GGA-PBEsol predicts that Cd_Au (10-fold site) in Au2Cu2Sn [I4mm, No. 107] (1 in 10) has a substitution energy of 0.17 eV.

r2SCAN+SOC predicts that Sn substituting for Al in Ti4Al [C2/c] (1 in 6) (remark: doubtful: it includes the strain energy of another functional's geometry) has a substitution energy of -0.23 eV.

MACE-MPA-0 (machine-learned potential) gives Zn_Cd (site 1 of 5) in Cd5HgS3Se3 [Cm, No. 8] (1 in 15) a substitution energy of -0.22 eV.

PET-OMat-S (machine-learned potential) gives Ca substituting for Y (next to 6 Ag and 4 Au) in Y2AuAg3 [P4mm] (1 in 8) a substitution energy of 0.44 eV.

SOGGA predicts that P substituting for Ge in Y4SiGeS2 [I-4m2] (1 in 4) (remark: doubtful: it includes the strain energy of another functional's geometry) has a substitution energy of -1.75 eV.

r²SCAN gives C_N in dichlorobis(hydrazine)manganese(II) [C2/m, No. 12] (1 in 12) a substitution energy of 0.72 eV.

GGA-PBEsol gives Fe_Si in chalcopyrite-type zinc silicon diphosphide (1 in 8) a substitution energy of 1.51 eV.

GGA-PBEsol gives P_S in dititanium trisulfide [R-3, No. 148] (1 in 18) a substitution energy of 1.38 eV.

LDA gives Sb substituting for Se (next to 1 Cu and 2 In) in CuIn4AlSe8 [P-42m] (1 in 16) (remark: doubtful: it includes the strain energy of another functional's geometry) a substitution energy of 1.43 eV.

HSE predicts that Pd substituting for Au in LiAuP2 [Cc] (1 in 10) has a substitution energy of 0.24 eV.

rMS-RPBEl predicts that Mg_In (next to 1 As and 3 Sb) in In3Ga2AsSb4 [P1, No. 1] (1 in 9) (remark: doubtful: it includes the strain energy of another functional's geometry) has a substitution energy of -0.07 eV.

MACE-MPA-0+D3(BJ) (machine-learned potential) predicts that Cu_Zn in Mg2Cd2ZnS5 [Cm, No. 8] (1 in 5) has a substitution energy of 1.48 eV.

r²SCAN gives Y substituting for Ca in Ca2PtAu [Fm-3m] (1 in 16) a substitution energy of -0.47 eV.

r²SCAN predicts that Bi_Te (4-fold site) in scandium sesquitelluride [P-1, No. 2] (1 in 18) has a substitution energy of 2.19 eV.

r²SCAN gives S substituting for P in K3InP2 [C2/c] (1 in 8) a substitution energy of -0.66 eV.

GGA-PBEsol predicts that In_Pb (site 1 of 2) in Pb7SnS8 [I4/mmm, No. 139] (1 in 14) has a substitution energy of 0.45 eV.

SevenNet-l3i5 (machine-learned potential) predicts that In substituting for Ga in MnCu2Ga [P4/mmm] (1 in 8) has a substitution energy of 0.71 eV.

LDA gives As substituting for Se (site 4 of 6) in a sheet of PdZrWSe6 (1 in 18) (remark: doubtful: it includes the strain energy of another functional's geometry) a substitution energy of 0.72 eV.

PET-OMAD-S (machine-learned potential) gives Lu substituting for Au in A15 V3Au [Pm-3n] (1 in 8) a substitution energy of 2.45 eV.

PET-OMat-S+D3(BJ) (machine-learned potential) gives S_Cl (site 2 of 3) in TiN3Cl3 [P-1, No. 2] (1 in 12) a substitution energy of 2.75 eV.

r2SCAN+D3(BJ) predicts that P_Se (site 4 of 5) in ordered HfS0.75Se1.25 [P3m1, No. 156] (1 in 20) has a substitution energy of 2.19 eV.

N12 gives Cu_Pd (6-fold site) in Pd2TlSe3 [P-3m1, No. 164] (1 in 12) a substitution energy of 1.18 eV.

HSE gives Ga_Cd in ordered Mg0.75Cd0.25S [P-43m, No. 215] (1 in 8) (remark: doubtful: it includes the strain energy of another functional's geometry) a substitution energy of 1.43 eV.

PET-OMat-S (machine-learned potential) predicts that As_Si (site 1 of 3) in Fe4TiSi3 [P4/mmm, No. 123] (1 in 12) has a substitution energy of 1.83 eV.

r²SCAN gives Ca_Mg in ordered Mg0.5Zn0.5La2 [P4/mmm, No. 123] (1 in 4) a substitution energy of 0.62 eV.

vdW-DF3-opt2 gives In_Cd (site 1 of 3) in Cd3ZnSe2Te2 [Pmm2, No. 25] (1 in 12) a substitution energy of 0.73 eV.

r²SCAN predicts that Tl substituting for In in Ba3In2O6 [I4/mmm] (1 in 6) has a substitution energy of 2.62 eV.

GGA-PBEsol gives Rb_Ba in Li2BaCaP2 [P-3m1, No. 164] (1 in 4) a substitution energy of 2.19 eV.

GGA-PBEsol gives La_Sr (site 1 of 2) in Ba7Sr4Ca [P-3m1, No. 164] (1 in 16) (remark: doubtful) a substitution energy of 0.70 eV.

rev-vdW-DF2 predicts that I_Se in ordered GaSe0.5S0.5 [R3m, No. 160] (1 in 7) has a substitution energy of 1.48 eV.

PET-MAD-S 1.6 (machine-learned potential) predicts that Cu_Ir in La2IrGe3 [P6/mmm, No. 191] (1 in 4) has a substitution energy of 0.72 eV.

r²SCAN gives Y_Ag in L12 Pt3Ag [Pm-3m, No. 221] (1 in 8) a substitution energy of -4.02 eV.